Calculated properties

We ran PBE0 on Ba2TlNbO6 in No. 225 and found that its volume of the unit cell (40 atoms) is 592.0 Å³.
When In2PSb in No. 156 is calculated with PET-OMat-S (machine-learned potential), the unit cell volume (4 atoms) is 125.6 Å³.
When TiAu2Cd in No. 225 is calculated with r²SCAN, the unit-cell volume is 283.1 Å³ and the number of formula units Z is 4.
When Li8Ca3MgF16 in No. 139 is calculated with r²SCAN, the volume of the conventional unit cell is 1144 Å³, the number of atoms in the cell is 112 and the volume per atom is 10.21 Å³.
When silver tetrachloroaurate in No. 15 is calculated with optB86b-vdW, the unit cell volume (Z = 4) is 581.0 Å³.
When Pb2CdS2Se in P1 is calculated with PBEsol, the cell volume V is 153.9 Å³ and the number of atoms in the cell is 6.
We ran r2SCAN+rVV10 on holmium tritelluride in No. 63 and found that its cell volume V (16 atoms) is 473.3 Å³.
When GaAl2P3 in No. 44 is calculated with PBE, the cell volume is 250.7 Å³ and the number of formula units Z is 2.
We ran PBE on UPdSi in No. 62 and found that its volume of the conventional unit cell is 223.6 Å³ and its number of atoms in the cell is 12.
We ran MACE-MPA-0 (machine-learned potential) on Hg2Mn2SeTe3 in P3m1 and found that its volume of the conventional unit cell is 269.9 Å³ and its number of formula units Z is 1.
When NaCaCeCl6 in No. 163 is calculated with r2SCAN+U, the unit cell volume (18 atoms) is 526.7 Å³.
When InAlN2 in No. 26 is calculated with PBEsol, the unit cell volume is 102.0 Å³ and the number of atoms in the cell is 8.
We ran PBEsol on Fe5Ni3Ir3Ga in No. 5 and found that its unit cell volume (Z = 2) is 285.4 Å³ and its volume per atom is 11.89 Å³.
When Ba2La2InGa3Al4 in No. 107 is calculated with SG4, the unit-cell volume (24 atoms) is 625.0 Å³.
We ran OFR2 on LuPt5As in No. 123 and found that its volume of the conventional unit cell is 115.7 Å³ and its number of formula units Z is 1.
When LaSbTe3 in No. 11 is calculated with r2SCAN+rVV10, the unit cell volume (Z = 8) is 1288 Å³ and the volume per atom is 32.20 Å³.